Computed values

## lead(II) oxide (PbO) (space group Pbcm)
DFT (r2SCAN) results
mh* along the heaviest direction: 7.859 m0
splitting between the top two valence bands at the VBM: 0.21 eV

## K-Hg-Pb compound KHgPb (space group P6_3/mmc)
DFT (r2SCAN) results
elastic shear modulus: 13 GPa
modulus of elasticity in tension: 31 GPa

## Cd2AsCl (space group P-4m2)
DFT (r2SCAN) results
calculated density: 4.83 g/cc
decomposition energy ΔEd (compound minus competing phases): 39 meV atom⁻¹
cohesion energy: 2.17 eV/atom

## Cs2NaGaAs2 (space group Ibam)
DD-RSH-CAM with spin-orbit coupling results
computed energy by which the lowest direct gap exceeds the band gap with the DD-RSH-CAM functional: 0.06 eV